Simulation summary

Task: estimate the r2SCAN meta-GGA result for intermetallic SrY3Al8 (R3m, no. 160).
Answer: colour CIELAB (L*) 83, colour CIELAB (a*) -3, colour CIELAB (b*) 5 and colour CIELAB (C*) 6

Task: estimate the r2SCAN meta-GGA result for filled skutterudite GdFe4P12.
Answer: colour CIELAB (L*) 74, colour CIELAB (a*) -1, colour CIELAB (b*) 1 and colour CIELAB (C*) 2

Q: What does r2SCAN meta-GGA give for intermetallic Nb6RuPd (I4/mmm, no. 139)?
A: The colour CIELAB (L*) is 85, the colour CIELAB (a*) is -1, the colour CIELAB (b*) is 6 and the colour CIELAB (C*) is 6.

Task: estimate the r2SCAN meta-GGA result for V2PtN (vanadium platinum nitride) (R-3m, no. 166).
Answer: colour CIELAB (L*) 84, colour CIELAB (a*) -5, colour CIELAB (b*) 8 and colour CIELAB (C*) 10

Task: estimate the r2SCAN meta-GGA result for intermetallic ZrNiGa (P-62m, no. 189).
Answer: colour CIELAB (L*) 80, colour CIELAB (a*) 0.00, colour CIELAB (b*) 2 and colour CIELAB (C*) 2

Task: estimate the r2SCAN meta-GGA result for SrPt2InSn (P21/m).
Answer: colour CIELAB (L*) 84, colour CIELAB (a*) -2, colour CIELAB (b*) 9 and colour CIELAB (C*) 9

Task: estimate the r2SCAN meta-GGA result for U2Ru2Sn (P4/mbm).
Answer: colour CIELAB (L*) 82, colour CIELAB (a*) 0.00, colour CIELAB (b*) 2 and colour CIELAB (C*) 2

Q: What does r2SCAN meta-GGA give for Nb2Co3Zn (P63/mmc)?
A: The colour CIELAB (L*) is 83, the colour CIELAB (a*) is -2, the colour CIELAB (b*) is 3 and the colour CIELAB (C*) is 4.

Q: What does r2SCAN meta-GGA give for intermetallic YPt9Al2 (P4/mmm, no. 123)?
A: The colour CIELAB (L*) is 81, the colour CIELAB (a*) is 0.00, the colour CIELAB (b*) is -4 and the colour CIELAB (C*) is 4.

Task: estimate the r2SCAN meta-GGA result for Ca3PdGa3Si2 (calcium palladium gallium silicide) (P-62m, no. 189).
Answer: colour CIELAB (L*) 80, colour CIELAB (a*) -4, colour CIELAB (b*) 3 and colour CIELAB (C*) 5

Q: What does r2SCAN meta-GGA give for Sc4GaSnC2 (P-6m2)?
A: The colour CIELAB (L*) is 77, the colour CIELAB (a*) is -2, the colour CIELAB (b*) is 12 and the colour CIELAB (C*) is 12.

Task: estimate the r2SCAN meta-GGA result for intermetallic La2Ag4GaAl3 (P-4m2, no. 115).
Answer: colour CIELAB (L*) 79, colour CIELAB (a*) -1, colour CIELAB (b*) 5 and colour CIELAB (C*) 5

Task: estimate the r2SCAN meta-GGA result for Sr4Au3Al (Pmm2).
Answer: colour CIELAB (L*) 75, colour CIELAB (a*) 6, colour CIELAB (b*) 12 and colour CIELAB (C*) 13

Q: What does r2SCAN meta-GGA give for La2Rh4ZnSn3 (P-4m2)?
A: The colour CIELAB (L*) is 78, the colour CIELAB (a*) is 0.00, the colour CIELAB (b*) is 0.00 and the colour CIELAB (C*) is 0.00.

Q: What does r2SCAN meta-GGA give for intermetallic Y5ScCu6 (Immm, no. 71)?
A: The colour CIELAB (L*) is 70, the colour CIELAB (a*) is 0.00, the colour CIELAB (b*) is 9 and the colour CIELAB (C*) is 9.

Task: estimate the r2SCAN meta-GGA result for intermetallic HfCoZn3 (P21/m, no. 11).
Answer: colour CIELAB (L*) 80, colour CIELAB (a*) 1, colour CIELAB (b*) 0.00 and colour CIELAB (C*) 1

Task: estimate the r2SCAN meta-GGA result for Hf (Fmm2, no. 42).
Answer: colour CIELAB (L*) 78, colour CIELAB (a*) -2, colour CIELAB (b*) 1 and colour CIELAB (C*) 2

Q: What does r2SCAN meta-GGA give for TiPdB (titanium palladium boride) (Cmcm, no. 63)?
A: The colour CIELAB (L*) is 78, the colour CIELAB (a*) is -1, the colour CIELAB (b*) is 2 and the colour CIELAB (C*) is 2.

Task: estimate the r2SCAN meta-GGA result for intermetallic Au6Zn5Al (C2/m, no. 12).
Answer: colour CIELAB (L*) 87, colour CIELAB (a*) 0.00, colour CIELAB (b*) -2 and colour CIELAB (C*) 2

Task: estimate the r2SCAN meta-GGA result for CaLaB12 (calcium lanthanum boride) (Fm-3m, no. 225).
Answer: colour CIELAB (L*) 58, colour CIELAB (a*) -8, colour CIELAB (b*) -6 and colour CIELAB (C*) 10

Q: What does r2SCAN meta-GGA give for Y2Ir5B2 (yttrium iridium boride) (R-3m, no. 166)?
A: The colour CIELAB (L*) is 81, the colour CIELAB (a*) is -1, the colour CIELAB (b*) is 4 and the colour CIELAB (C*) is 4.

Task: estimate the r2SCAN meta-GGA result for Ba2CuAu (Pmc21).
Answer: colour CIELAB (L*) 78, colour CIELAB (a*) -1, colour CIELAB (b*) 12 and colour CIELAB (C*) 12

Q: What does r2SCAN meta-GGA give for intermetallic LaMgZn4 (P6/mmm, no. 191)?
A: The colour CIELAB (L*) is 79, the colour CIELAB (a*) is 1, the colour CIELAB (b*) is -4 and the colour CIELAB (C*) is 4.

Task: estimate the r2SCAN meta-GGA result for intermetallic LaMg2In (F-43m, no. 216).
Answer: colour CIELAB (L*) 84, colour CIELAB (a*) -1, colour CIELAB (b*) -4 and colour CIELAB (C*) 4